Computed values

According to r²SCAN, the (0001) CsK2YNb2O8 surface [P-3] has a surface energy of 0.4 J/m2.